Simulation summary

At the r2SCAN+rVV10 level, Pb₃Sn₂Se₂Te₃ (space group Imm2, No. 44) shows a formation energy from the elements of -0.46 eV atom⁻¹.